Within r2SCAN+U+rVV10, MnGeO2Br (P21/m) is found to have a magnetic moment of 0.00 μB per formula unit.

Within SOGGA11, VTi$_2$Si$_2$C$_5$ (P3m1) is found to have a magnetic moment of 0.00 μB per formula unit.

Ra2Cu2US5 (C2/m) was studied in r²SCAN, where its magnetic moment equals 0.00 μB per formula unit.

Within HSE, Li$_2$Ag$_2$Zn$_2$GeSiO$_8$ (P2$_1$) is found to have a magnetic moment of 0.00 μB per formula unit.

CoNiCuAl3 (P4mm) was studied in PBEsol+SOC, where its magnetic moment equals 0.35 μB per formula unit.

Within r2SCANh, Ta7V7MoO37(TeO3) (Cm) is found to have a magnetic moment of 0.00 μB per formula unit.

Within r²SCAN, Cr11Fe2Al (P4/mmm) (remark: the magnetic order is undecided) is found to have a magnetic moment of 2.22 μB per formula unit.

Sc$_2$Si$_2$N$_4$Se (Pmn2$_1$) was studied in r2SCAN+rVV10, where its magnetic moment equals 0.00 μB per formula unit.

SnIBr (Pnma) was studied in rev-vdW-DF2, where its magnetic moment equals 0.00 μB per formula unit.

VO$_2$ (vanadium(IV) oxide) (I4/m) was studied in HSEsol (remark: other calculations of this phase find no net moment), where its magnetic moment equals 1.00 μB per formula unit.

Within GGA-PBEsol, ErSc$_3$O$_6$ (Pcca) (remark: 4f moments left out) is found to have a magnetic moment of 0.00 μB per formula unit.

Within r²SCAN, Sn$_2$Sb$_{12}$P$_7$ (P$\bar{3}$) is found to have a magnetic moment of 0.00 μB per formula unit.

CaRuO3 (Cmcm) was studied in r²SCAN, where its magnetic moment equals 0.00 μB per formula unit.

Within AM05, W$_2$MnPtNi$_2$ (P4mm) is found to have a magnetic moment of 0.00 μB per formula unit.

Within r2SCANh, Ca$_8$Mg$_8$(AsO$_4$)$_7$(SeO$_4$)F$_8$ (C2) (remark: the magnetic order is undecided) is found to have a magnetic moment of 1.00 μB per formula unit.

Within HSE, BeP$_2$ (beryllium diphosphide) (I4$_1$/a) is found to have a magnetic moment of 0.00 μB per formula unit.

ThHfSn (P4/nmm) was studied in r²SCAN, where its magnetic moment equals 0.00 μB per formula unit.

Y$_6$VO$_{12}$ (R$\bar{3}$) was studied in r²SCAN, where its magnetic moment equals 1.00 μB per formula unit.

Within r2SCAN+rVV10, Y$_3$Th$_2$P$_4$ (P$\bar{3}$m1) (remark: the magnetic order is undecided) is found to have a magnetic moment of 1.42 μB per formula unit.

TiB (titanium monoboride) (Pnma) was studied in revPBE+D3, where its magnetic moment equals 0.00 μB per formula unit.

LiCu$_3$AlSbO$_6$ (P6$_3$22) was studied in r²SCAN, where its magnetic moment equals 0.00 μB per formula unit.

Within PBE+U, Cu$_3$CrF$_7$ (C2/c) is found to have a magnetic moment of 0.00 μB per formula unit.

RhPdSn (Pnma) was studied in r²SCAN, where its magnetic moment equals 0.00 μB per formula unit.

VHfTaO6 (P42nm) was studied in GGA-PBEsol (remark: other calculations of this phase find no net moment), where its magnetic moment equals 2.00 μB per formula unit.